Calculated properties

Within r2SCAN meta-GGA, tetragonal ZnAuTi₂ (space group P4/mmm, No. 123) is found to have a field gradient Vzz (Ti) of 2.21 ×10²¹ V/m², a field gradient's asymmetry (Ti) of 0.80, a quadrupole coupling size (Ti) of 13.2 MHz, a highest NQR line (Ti) of 2.64 MHz, a field gradient Vzz (Zn) of -4.35 ×10²¹ V/m² and a field gradient's asymmetry (Zn) of 0.00.

Within r2SCAN+U, monoclinic Ni₃OF₅ (space group P2₁, No. 4) is found to have a field gradient Vzz (O) of 16.9 ×10²¹ V/m², a field gradient's asymmetry (O) of 0.14, a quadrupole coupling size (O) of 10.5 MHz and a highest NQR line (O) of 3.13 MHz.

Within r2SCAN+U, RbSrPuCl6 (space group P-31c) is found to have a field gradient Vzz (Rb) of 0.31 ×10²¹ V/m², a field gradient's asymmetry (Rb) of 0.70, a quadrupole coupling size (Rb) of 0.993 MHz, a highest NQR line (Rb) of 0.536 MHz, a field gradient Vzz (Sr) of 2.24 ×10²¹ V/m² and a field gradient's asymmetry (Sr) of 0.15.

Within r2SCAN+rVV10, monoclinic AcNd₂Tl₃Te₆ (space group C2/m, No. 12) is found to have a field gradient Vzz (Ac) of 3.40 ×10²¹ V/m² and a field gradient's asymmetry (Ac) of 0.47.

C2H6ClN3OS (space group P21/c) was studied in r2SCAN+rVV10, where its field gradient Vzz (O) equals -13.3 ×10²¹ V/m², its field gradient's asymmetry (O) equals 0.86, its quadrupole coupling size (O) equals 8.21 MHz, its highest NQR line (O) equals 2.22 MHz, its field gradient Vzz (S) equals 18.4 ×10²¹ V/m² and its field gradient's asymmetry (S) equals 0.72.

Within r2SCAN meta-GGA, orthorhombic UNa₂O₄ (space group Pbca, No. 61) is found to have a field gradient Vzz (Na) of 0.37 ×10²¹ V/m², a field gradient's asymmetry (Na) of 0.76, a quadrupole coupling size (Na) of 0.937 MHz, a highest NQR line (Na) of 0.512 MHz, a field gradient Vzz (U) of 44.2 ×10²¹ V/m² and a field gradient's asymmetry (U) of 0.33.

Within r2SCAN meta-GGA, trigonal InAgPtBa₆ (space group P312, No. 149) is found to have a field gradient Vzz (In) of 5.38 ×10²¹ V/m², a field gradient's asymmetry (In) of 0.00, a quadrupole coupling size (In) of 100 MHz and a highest NQR line (In) of 16.7 MHz.

triclinic C₁₉H₃₁ClN₂O (space group P1, No. 1) was studied in r2SCAN+rVV10, where its field gradient Vzz (O) equals -15.0 ×10²¹ V/m², its field gradient's asymmetry (O) equals 0.23, its quadrupole coupling size (O) equals 9.29 MHz, its highest NQR line (O) equals 2.76 MHz, its field gradient Vzz (Cl) equals 2.26 ×10²¹ V/m² and its field gradient's asymmetry (Cl) equals 0.98.